First-principles data

BaCo$_{4}$Sn$_{6}$ (I-42m) by r²SCAN → intraband plasma frequency 2.33 eV, rms band velocity at the Fermi level 3.79 ×10⁵ m/s, ρλ 37.2 ×10⁻¹⁶ Ω m², minimum plasma energy ħω_p 2.24 eV, maximum plasma frequency 2.49 eV, product of bulk resistivity and mean free path (ρ$_{0λ}$) along the optimal axis 31.4 ×10⁻¹⁶ Ω m²